First-principles data

With r2SCAN+rVV10, we obtain for fcc Al(100) on a monoclinic ZnAs2(100) substrate (remark: this method failed a lab check: work of separation) a work per unit area to separate the interface into two free surfaces of 0.940 J m⁻².
Calculations on orthorhombic ScSi(010) on a hexagonal WC(10-11) substrate with r2SCAN+rVV10 yield a work per unit area to separate the interface into two free surfaces of 3.06 J m⁻², a shortest interatomic distance across the interface of 1.97 Å and a work function difference (ScSi minus WC) of -1.54 eV.